Computed values

With HSE06 hybrid DFT, we obtain for Rb2CePaTe4 in P2/m a theoretical bandgap E_g for a single spin orientation of 2.25 eV.
With r2SCAN meta-GGA, we obtain for Sr2ZnSbO6 in R-3 a total spin magnetic moment with spin-orbit coupling of 0.99 μB per formula unit.
Calculations on cubic GdNiSb with r2SCAN meta-GGA yield a size of the spin moment per gadolinium atom with spin-orbit interaction included of 7.00 μB.
With r2SCAN+rVV10, we obtain for InTeSe3 in P21/m (remark: has imaginary modes; without LO-TO splitting) a highest Γ-point phonon frequency of 216 cm-1.
Calculations on Hf2ZrScNb4 in Cmm2 (ordered, space group Cmm2, 67% unlike pairs) with HSE06 hybrid DFT (remark: doubtful: it includes the strain energy of another functional's geometry) yield a ΔH_f of 0.14 eV/atom.
Calculations on LiEuB3S6 in Cc with r2SCAN meta-GGA yield a ΔH_f of -1.03 eV/atom.
With r2SCAN+rVV10, we obtain for an ultrathin sheet of OsTlOCl4 in C2/m (2-layer stack) (remark: doubtful) a cleaving energy of 0.33 J m-2.
With HSEsol, we obtain for Ca2MgAg4Ga3 in P-4m2 a bulk modulus B of 61 GPa.
Calculations on KBe2VF8 in R-3 with r2SCAN+U yield a theoretical minimum direct band gap of 1.97 eV.
Calculations on Li8Ta2O9 in P-1 with r2SCAN meta-GGA yield a pressure derivative of the band gap of 11.6 meV/GPa, a theoretical band-gap deformation potential dE_g/d ln V of -1.26 eV, a theoretical dE_g^dir/d ln V of -1.04 eV and a bulk modulus −V(∂P/∂V) of 108 GPa.
With r2SCAN+rVV10, we obtain for GdSbSe in P4/nmm a theoretical SOC-corrected band gap of 0.00 eV.
Calculations on BaCu2SnS4 in C2 with r2SCAN + spin-orbit coupling (remark: The undoped crystal's own electrons and holes change the coefficient by 10 μV/K or more up to 10¹⁸ per cm³ at 900 K, and the second set's often at heavier doping and lower temperature too. Those values hang on the gap, and on giving electrons and holes the same relaxation time. r2SCAN usually makes a gap too narrow. HSE06 gives these bands a gap of 2.13 eV) yield an intrinsic thermopower at 900 K of -474 uV/K.
Calculations on Ti4InAsN2 in P-6m2 with r2SCAN meta-GGA yield a λ_dip (reflectance) of 480 nm and a reflectance at the dip of 48 %.
Calculations on CdSn7O8 in Amm2 with rVV10 yield a theoretical maximum gap around the Fermi energy of 0.250 eV and a theoretical electronic gap between occupied and empty levels of 0.250 eV.
With r2SCAN meta-GGA, we obtain for the (010) surface of ZrTiN in C2/m (9.5 Å film) a mean distance to the closest neighbouring atom of 2.066 Å, a vertical distance between the film's topmost and bottommost nuclei of 7.858 Å and a shortest interatomic distance d_min of 1.931 Å.
Calculations on Al4B6O15 in R3 with r2SCAN meta-GGA yield an Al RMS displacement per axis at 298 K of 0.060 Å, a B RMS displacement per axis at 298 K of 0.068 Å and an O RMS displacement per axis at 298 K of 0.072 Å.
Calculations on the (010) surface of ScZnSn in Pnma (4.3 Å film) with DFT (PBEsol) yield a work function Φ of 4.29 eV.
Calculations on NaLi2AcBi2 in P-3m1 (at 300 K) with r2SCAN+rVV10 yield a size of cubic forces relative to harmonic forces in per cent for classical thermal motion of 20, a 4ph percentage of the scattering rate of heat-carrying modes of 15 and a tunnelling contribution as a percentage of thermal conductivity of 2.
Calculations on amorphous Ge0.36Si0.15Sb0.18Se0.31 with r2SCAN+rVV10 (remark: a learned potential made the glass) yield a harmonic specific heat at 100 K of 0.207 J/(g K), a harmonic specific heat at 150 K of 0.253 J/(g K), a harmonic specific heat at 200 K of 0.278 J/(g K), a harmonic specific heat at 250 K of 0.293 J/(g K), a harmonic specific heat at 300 K of 0.301 J/(g K) and a harmonic specific heat at 400 K of 0.311 J/(g K).
With r2SCAN+rVV10, we obtain for C16H32N2O9 in C2 a hole mass 7° off the ab-plane normal of 3.3 m₀, a hole effective mass m_h* at 7° from [100] of 9.5 m₀ and a hole effective mass along b of 21 m₀.
Calculations on CaCo12O19 in P63/mmc with r2SCAN+U yield an E_above_hull of 42 meV atom⁻¹ and a D_calc of 5.88 g/cm3.
Calculations on Co3Pt in C2/m with r2SCAN + spin-orbit coupling yield an orbital magnetic moment of platinum with spins along the b axis of 0.090 μB.
With PET-OMat-S (machine-learned potential), we obtain for the (100) surface of Pd4Te in Fdd2 (9.6 Å film) a surface energy σ of 0.83 J m-2.
With r2SCAN meta-GGA, we obtain for MgAu2F8 in I-4 an energy separation between the two highest valence bands of 0.00 eV.
With r2SCAN+U, we obtain for the (10-10) face of WO3 in P6 a surface energy σ of 0.45 J m-2.
With DFT-LDA, we obtain for AgAuGa8 in C222 (remark: doubtful) an average DOS within approximately ±0.2 eV of the Fermi level of 0.387 states/eV per atom.
With r2SCAN+rVV10, we obtain for BaLaAgS3 in Pnma a DOS effective mass m_d* of the conduction band of 1.7 m₀, an effective density of states for electrons at T = 300 K of 5.5e+19 per cm³, an energy offset of the second conduction band from the first of 0.00 eV, a hole effective mass of 1.2 m₀, a hole density-of-states effective mass of 1.1 m₀ and a 300 K effective density of valence-band states N_V of 2.9e+19 per cm³.
Calculations on the (11-20) surface of KAsSeO6 in P312 (9.7 Å film) with MS-B86bl (remark: doubtful: it includes the strain energy of another functional's geometry) yield a surface energy σ of 0.30 J m-2.
With HSE06 hybrid DFT, we obtain for Ta2Ru in I4/mmm a mean atomic volume of 16.3 Å^3/atom.
Calculations on NiAl3 in Pmmm with DFT-LDA yield a mean atomic volume of 13.5 Å^3/atom.
Calculations on 211 MAX phase V2AlC with r2SCAN, from the Fermi surface yield a mean plasma energy ħω_p of 4.07 eV.
Calculations on MgFeRuP2 in I-4m2 with r2SCAN meta-GGA yield a bulk modulus B of 145 GPa.